Simulation summary

| Formula | Space group | Theory | Remark | Result |
|---|---|---|---|---|
| Sn$_3$Rh$_4$Te | Pm | HSE06 | - | theoretical band gap with spin-orbit coupling 0.00 eV |
| ThSiO$_4$ (100) on an InSe (0001) [P6$_3$/mmc] substrate | - | r2SCAN+rVV10 with HSE06 band edges | - | valence offset (film less substrate) -2.59 eV; conduction offset (film less substrate) 3.09 eV |
| V$_2$NiS$_4$ | C2/m | HSE06 | - | theoretical least direct gap 1.20 eV |
| ReB2-type RuB$_2$ | - | LDA | doubtful: it includes the strain energy of another functional's geometry | formation energy -0.3 eV per atom |
| Ir2Al9 | P21/c | r2SCAN | - | formation energy -0.5 eV per atom |
| MoBeO$_4$ | Pm-3n | r2SCAN | - | formation energy -2.4 eV per atom |
| La2Ir4Ge3P | P-4m2 | r2SCAN | - | states at Fermi level with spin-orbit coupling 0.38 per eV per atom |
| Co$_2$FeMn | Imm2 | r2SCAN | - | states at the Fermi level 0.39 per eV per atom |